At the DFT (r2SCAN) level, CSi5 (P2/m) shows a lowest optical phonon at the zone centre (negative if imaginary) of 120.6 cm⁻¹, a mean linear thermal expansion coefficient at 300 K of 2.634 10⁻⁶/K, a mean Grüneisen parameter at 300 K of 0.470, a heat capacity at constant pressure at 300 K of 111.24 J/(mol K) and an entropy at 298.15 K of 99.90 J/(mol K).
At the DFT (PBEsol) level, ordered Ge0.5Sn0.5O2 (P2/c) shows a lowest optical phonon at the zone centre (negative if imaginary) of 147.3 cm⁻¹, a mean linear thermal expansion coefficient at 300 K of 4.948 10⁻⁶/K, a mean Grüneisen parameter at 300 K of 1.085, a heat capacity at constant pressure at 300 K of 54.60 J/(mol K) and an entropy at 298.15 K of 47.97 J/(mol K).